DFT results

Sc2InCl2F5 (Amm2) by r2SCAN+rVV10 => net magnetic moment per formula unit 0.00 μB
Ti13S24 (P-1) by r2SCAN meta-GGA => magnetic moment 0.00 μB/formula unit
VMo4Ir5 (P4/mmm) by r2SCAN meta-GGA => magnetic moment 0.00 μB/formula unit
titanium iron arsenide Ti4Fe2As3 (Amm2) by r2SCAN+rVV10 (remark: other calculations of this phase find no net moment) => magnetic moment 4.03 μB/formula unit
indium gallium oxide InGa3O6 (R3m) by HSE06+D3 => total spin moment per formula unit 0.00 μB
gadolinium osmium arsenide GdOs2As2 (P4/nmm) by PBE+U => net moment 0.00 μB/formula unit
Sc4OsPt3 intermetallic (P4/mmm) by r2SCAN meta-GGA => net magnetic moment 0.00 μB/formula unit
CuCdPS4 (I-4) by r2SCAN meta-GGA => total magnetic moment 0.00 μB/formula unit
CuIn3As2Se2 (P-4m2) by r2SCAN+rVV10 => net magnetic moment per formula unit 0.00 μB
strontium plutonium oxide Sr2PuO4 (Pbam) by r2SCAN meta-GGA => magnetic moment per formula unit 0.00 μB
CeLi2Zn3 intermetallic (P6/mmm) by GGA-PBEsol (remark: another spin order may be lower) => net magnetic moment per formula unit 0.91 μB
lithium calcium lanthanum fluoride LiCaLaF6 (P3) by r2SCAN meta-GGA => net magnetic moment 0.00 μB/formula unit
magnesium indium zirconium nitride MgInZrN3 (R3m) by r2SCAN meta-GGA => total spin moment 0.00 μB per formula unit
zirconium tin oxide Zr5Sn3O (P63/mcm) by r2SCAN+rVV10 => net magnetic moment per formula unit 0.00 μB
TiIrCo4 (F-43m) by vdW-DF => net magnetic moment 5.70 μB per formula unit
lithium vanadium oxide LiV4O10 (C2/m) by r2SCAN meta-GGA (remark: the magnetic order is undecided) => magnetic moment per formula unit 0.00 μB
Al4CrO5(OH)5 (Pnma) by r2SCAN+rVV10 (remark: the magnetic order is undecided) => magnetic moment 0.00 μB per formula unit
Ta7Mo intermetallic (Im-3m) by r2SCAN meta-GGA => magnetic moment per formula unit 0.00 μB
vanadium platinum sulfide VPt2S6 (C2/m) by PBEsol+SOC (remark: another spin order may be lower) => net magnetic moment per formula unit 1.01 μB
MnGa (P213) by HISS (remark: another spin order may be lower) => total magnetic moment 4.15 μB per formula unit
manganese tin oxide MnSnO4 (I41md) by r2SCAN+U => magnetic moment 0.00 μB/formula unit
bismuth nickel aluminum oxide BiNi2AlO6 (Pca21) by r2SCAN+U+rVV10 => magnetic moment 2.0 μB/formula unit
potassium zirconium fluoride KZr2F8 (C2/m) by r2SCAN meta-GGA => magnetic moment per formula unit 1.00 μB
CoPtPd2 intermetallic (Pmmm) by GGA-PBEsol (remark: another spin order may be lower) => magnetic moment 3.01 μB per formula unit
Co2Cu3Pt3 intermetallic (Pm) by TASK (remark: another spin order may be lower) => magnetic moment 4.80 μB per formula unit
BiCuSb14Te24 (Cm) by r2SCAN+rVV10 => total magnetic moment 0.00 μB per formula unit
Cr3Cu7 (C2/m) by HSE06 hybrid DFT (remark: not the ground state) => magnetic moment 4.61 μB/formula unit
molybdenum manganese boride Mo2MnB2 (P4/mbm) by r2SCAN+rVV10 => total magnetic moment per formula unit 0.00 μB
Co2AgCu intermetallic (P-6m2) by GGA-PBEsol (remark: another spin order may be lower) => total magnetic moment 3.24 μB per formula unit
cesium molybdenum bromide Cs2MoBr5 (P4/mmm) by r2SCAN meta-GGA (remark: not the ground state) => total magnetic moment per formula unit 3.00 μB
Ti5MoSb2 (P42/mcm) by r2SCAN meta-GGA => net moment per formula unit 0.00 μB
lithium europium arsenide LiEuAs (P-62m) by r2SCAN meta-GGA => net magnetic moment 7.00 μB per formula unit